Computed values

DFT-r2SCAN predicts that orthorhombic NaTaO3 in Pnma (at 300 K) has a median free path (heat carriers) of 7.5 nm, a median speed (heat carriers) of 2.9 km/s and a median lifetime (heat carriers) of 2.4 ps.
DFT-r2SCAN gives apatite-type NaSr$_{3}$Gd(PO$_{4}$)$_{3}$F (T/K = 300) a median free path (heat carriers) of 15 nm, a median speed (heat carriers) of 2.6 km/s and a median lifetime (heat carriers) of 4.6 ps.
r²SCAN+U gives Co4Nb2O9 in P-3c1 (at 600 K) a median free path (heat carriers) of 14 nm, a median speed (heat carriers) of 3.1 km/s and a median lifetime (heat carriers) of 3.3 ps.
r²SCAN+U predicts that double perovskite La$_{2}$NiPtO$_{6}$ (T/K = 600) has a median free path (heat carriers) of 20 nm, a median speed (heat carriers) of 2.7 km/s and a median lifetime (heat carriers) of 6.3 ps.
DFT-r2SCAN predicts that Mn2AlCr3S8 in R-3m (at 300 K) has a median free path (heat carriers) of 150 nm, a median speed (heat carriers) of 3.2 km/s and a median lifetime (heat carriers) of 35 ps.
DFT-r2SCAN predicts that LaBiO3 in R3c (at 300 K) has a median free path (heat carriers) of 17 nm, a median speed (heat carriers) of 1.7 km/s and a median lifetime (heat carriers) of 7.2 ps.
r²SCAN+rVV10 gives monoclinic CdZn$_{2}$Se$_{3}$ in No. 9 (T/K = 300) a median free path (heat carriers) of 160 nm, a median speed (heat carriers) of 2.2 km/s and a median lifetime (heat carriers) of 65 ps.
DFT-r2SCAN predicts that CaSnN2 in R-3m (at 300 K) has a median free path (heat carriers) of 37 nm, a median speed (heat carriers) of 3.8 km/s and a median lifetime (heat carriers) of 9.7 ps.